DFT results

| Compound | Symmetry | Case | Method | Remark | Defect formation energy with EF halfway between the VBM and CBM [eV] |
|---|---|---|---|---|---|
| Mg1 O4 Zn3 | Cm | zinc vacancy, Wyck. 2a, frac. coords. 0.5 0 0.49, most defect-favoring growth limit | r2SCAN with HSE06 band edges | further charges may be stable | 3.75 |
| Mg1 S1 Se1 Zn1 | P3m1 | aluminum substituting for zinc, at the chemical potential limit most favorable to the defect | r2SCAN with HSE06 band edges | - | -0.65 |
| AgMoO2(PO4) | P21/c | Ta on Mo's site, site 4e at 0.38 0.6 0.13, in the growth that favours it most | r2SCAN with HSE06 band edges | - | 1.60 |
| Be1 Cd3 S4 | P-43m | aluminum substituting for beryllium, at the chemical potential limit most favorable to the defect | r2SCAN with HSE06 band edges | - | -0.93 |
| polar orthorhombic hafnium dioxide | Pca21 | carbon interstitial, at the chemical potential limit most favorable to the defect | r2SCAN with HSE06 band edges | - | 6.01 |
| thorium oxide selenide | P4/nmm | yttrium substituting for thorium, at the chemical potential limit most favorable to the defect | r2SCAN with HSE06 band edges | - | -0.06 |
| orthorhombic silicon diarsenide | - | carbon substituting for arsenic, lattice site 4h, frac. coords 0.05 0.89 0.5, in the growth limit where the defect forms most readily | r2SCAN+rVV10 with HSE06 band edges | - | 1.81 |
| B3 O9 Rb1 Zn4 | P2/c | nitrogen substituting for oxygen, Wyckoff position 4g (0.27, 0.3, 0.04), chemical potential limit giving the lowest defect formation energy | r2SCAN with HSE06 band edges | - | 2.29 |
| Be2TeS | I-42d | P on S's site, in the growth that favours it most | r2SCAN with HSE06 band edges | further charges may be stable | 0.17 |
| Mg3 S1 Se2 | Cc | bromine substituting for selenium, Wyck. 4a, frac. coords. 0.38 0.08 0.13, most defect-favoring growth limit | r2SCAN+rVV10 with HSE06 band edges | - | -0.35 |
| Ba1 Cu2 Ge1 S4 | P3121 | lanthanum substituting for barium, at the chemical potential limit most favorable to the defect | r2SCAN with HSE06 band edges | - | 0.48 |
| CaMg2As2 | P-3m1 | interstitial As, in the growth that favours it most | r2SCAN with HSE06 band edges | further charges may be stable | 2.71 |
| lanthanum copper oxyselenide | P4/nmm | fluorine substituting for oxygen, at the chemical potential limit most favorable to the defect | r2SCAN with HSE06 band edges | further charges may be stable | 0.78 |
| C6H6NNaO3S | P21/c | oxygen vacancy, 4e (0.14, 0.7, 0.04), μi from equilibrium with the host's decomposition phases | r2SCAN+rVV10 with HSE06 band edges | - | 0.66 |
| Ag2 Se3 Si1 | P21/c | selenium vacancy, crystallographic site 4e at (0.04, 0.75, 0.85), synthesis conditions most favoring the defect | r2SCAN with HSE06 band edges | further charges may be stable | 1.38 |
| 8H-carborundum | - | silicon vacancy, Wyckoff position 2b at (1/3, 2/3, 0.12), growth conditions that minimize the defect formation energy | r2SCAN with HSE06 band edges | - | 5.74 |